DFT results

crystal  symmetry  method  resistivity–mean free path product along the worst axis [×10⁻¹⁶ Ω m²]  spin polarisation of the current [%]
tetragonal TiNi₆In  #123  DFT (r2SCAN)  19.9  -1